Calculated properties

| Crystal | Symmetry | Method | Mean atomic volume [A^3/atom] |
|---|---|---|---|
| orthorhombic Pt1 Si2 Zr2 | Immm, No. 71 | GGA-PBEsol | 16.6 |